DFT results

C10H9N3 (space group P-1)
functional: r²SCAN+rVV10
energy of formation: 0.06 eV per atom

SnGeS3 (space group P2_1/c), holes
functional: r²SCAN + SOC
highest power factor over relaxation time (with a coefficient of at least 100 microvolt per K, 300 K): 4.6 ×10¹⁰ W/(m K² s)
highest power factor over relaxation time (with a coefficient of at least 100 microvolt per K, 600 K): 13 ×10¹⁰ W/(m K² s)

MnLi6N4 (space group P-43m), j: 0.1, double counting: fixed, bands: r2scan, kelvin: 600
functional: r²SCAN+DMFT at 600 K with J = 0.1 eV and a fixed double counting
magnetic ions' share of the states at the poorer edge of the gap by DMFT, taken as 0 if there is no gap or a wide band sets it: 0.00 %

ordered Ba0.75Sr0.25O (space group Cmmm), Pr_Sr center, optimal growth conditions for forming the defect
functional: r²SCAN with HSE06 band edges
remark: further charges may be stable
formation energy with Fermi level in mid gap: -1.68 eV

WRb2F7 (space group C2/c)
functional: r²SCAN+U
energy of formation: -2.99 eV per atom

InAgPdHf (space group F-43m), Zn_In center, site fraction 1/8
functional: GGA-PBEsol
remark: doubtful
substitution energy: 0.28 eV

VInTe3 (space group Pc)
functional: r²SCAN+rVV10
density: 5.98 g/cm³
energy above competing phases: 36 meV/atom
cohesive energy: 3.49 eV/atom
states at Fermi level: 0.07 per eV per atom

ScNiPdIn (space group F-43m)
functional: r²SCAN
reflectance (450 nm): 40 %
reflectance (550 nm): 47 %
reflectance (633 nm): 50 %
reflectance (650 nm): 52 %

YSbSe3 (space group P2_1/m)
functional: r²SCAN+rVV10 shifted to the HSE06 gap
refractive index at long wavelengths: 3.03
electronic permittivity: 9.15
refractive index at 589 nm: 3.51
birefringence at long wavelengths: 0.280
birefringence at 589 nm: 0.663
onset of direct absorption at 1 per μm: 1.75 eV

Sr6Ce2O9 (space group C2/m)
functional: HSE
theoretical band gap: 1.74 eV

WCoZn2O6 (space group R3)
functional: r²SCAN+U
electrons per atom (filled shells, O 2p): 5.1
band centre from the valence band top (filled shells, O 2p): -3.36 eV

CuCaSrSi3 (space group Fmmm)
functional: r²SCAN
elastic constant (C44): 37.5 GPa
elastic constant (C55): 73.8 GPa
elastic constant (C66): 43.0 GPa

HfSb2 (space group C2/m)
functional: r²SCAN
bulk modulus: 78 GPa

Ni3Zn4 (space group R-3m)
functional: r²SCAN
permittivity at 633 nm (ε1): -7.0
permittivity at 633 nm (ε2): 12

K3H2I3 (space group C2/m)
functional: r²SCAN shifted to the HSE06 gap + SOC
refractive index at 589 nm (at 18° from c): 1.69
refractive index at 589 nm (along b): 1.70
refractive index at 589 nm (at 28° from a): 1.72

melt-quenched amorphous ZrAlOxNy (Zr:Al = 67:33, O:N = 51:49)
functional: r²SCAN+rVV10
remark: a learned potential made the glass; this method failed its lab check; its conductivities tend to be low
Allen-Feldman thermal conductivity at 300 K: 0.983 W/(m K)
thermal diffusivity at 300 K: 0.416 mm²/s

ordered Hf0.5Zr0.5O2 (space group Pc), Al_Zr–Mg_Hf, atomically ordered alloy
functional: r²SCAN
remark: the host may rearrange around Al_Zr–Mg_Hf(0); the host may rearrange around Al_Zr–Mg_Hf(-1); Al_Zr–Mg_Hf can rearrange into a lower defect
transition level above valence band (0/-1): 0.56 eV

RbBr·H2O (space group Pmma)
functional: r²SCAN + SOC
valence spin splitting: 0.00 meV
valence spin splitting coefficient α: 0.00 eV Å
conduction spin splitting: 0.00 meV
conduction spin splitting coefficient α: 0.00 eV Å

Ni2MgCl6 (space group C2/m)
functional: PBEsol+DMFT
largest lasting moment of a d shell in the paramagnet: 1.874 μB
largest instantaneous moment of a d shell: 1.907 μB

β-ThNa2F6 (10-10) surface, F termination above Na, from the bulk band edges
functional: r²SCAN
surface ionization energy: 8.32 eV

ordered PdGe0.25Si0.75 (space group Pm)
functional: r²SCAN
electrons per atom (filled shells, Si 3p): 2.7
band centre from the Fermi level (filled shells, Si 3p): -4.38 eV

Bi4Ni4ZrHf2 (space group I-42m), at 600 kelvin
functional: r²SCAN
lattice thermal conductivity: 3.5 W/(m K)
isotopically pure lattice thermal conductivity: 3.5 W/(m K)
lattice thermal conductivity in 100 nm grains: 2.3 W/(m K)
lattice thermal diffusivity: 1.8 mm²/s
isochoric heat capacity: 1.93 MJ/(m³ K)
heat capacity weighted anharmonic linewidth percent of frequency: 1.5

MnF3 (space group Pm-3m)
functional: r²SCAN+U
mean Bader charge (Mn): 2.08 e
mean Bader charge (F): -0.69 e

Pt8Al (space group I4/mmm), (100) surface, 16.5 Å film
functional: r²SCAN+SOC
remark: doubtful: it includes the strain energy of another functional's geometry
surface energy: 2.22 J/m²